DFT-r2SCAN predicts that the (31-1) surface of CaN2Sr in C2/m (Ca-terminated, with Sr2N4 beneath) has a displacement of surface calcium atoms away from the middle of the slab of -0.01 Å.
DFT-r2SCAN predicts that the (10-11) surface of Al4AuGe2Sr in R-3m (terminated by half a layer of Sr, with Al beneath) has a displacement of surface strontium atoms away from the middle of the slab of -0.01 Å.
r²SCAN+rVV10 gives the (102) surface of BiCuSe2 in Pnma (Se-terminated, with 2 Cu beneath) a displacement of surface selenium atoms away from the middle of the slab of 0.13 Å.
DFT-r2SCAN gives the (211) surface of Au4Cd2Sr in I4/mmm (Au-terminated, with Cd beneath) a displacement of surface gold atoms away from the middle of the slab of -0.37 Å.